DFT results

| Compound | Symmetry | Method | Result |
|---|---|---|---|
| LuHfTaO6 | #2 | DFT-r2SCAN | enthalpy of formation -3.6 eV atom⁻¹ |
| HfWC2 | #166 | DFT-r2SCAN | enthalpy of formation -0.5 eV atom⁻¹ |
| CaTaN2 | R-3m | r2SCAN, for the best-conducting or the mean polarisation | ħω at interband Im ε = 1 (best-conducting or mean polarization) 0.61 eV; energy of the lowest-lying plasmon mode for the most conducting or the mean polarization 1.94 eV |
| TiNbN2 | P-6m2 | DFT-PBEsol | electronic density of states near the Fermi level (within about 0.2 eV) 0.601 states/eV per atom; average Fermi velocity 2.517 10⁵ m/s; shear modulus (VRH average) 188.4 GPa; E_VRH 468.4 GPa; elastic constant C11 558.8 GPa; elastic constant C12 185.6 GPa |